Simulation summary

* cubic LuMg2La (Fm-3m): PBEsol unit cell volume (Z = 4) 436.9 Å³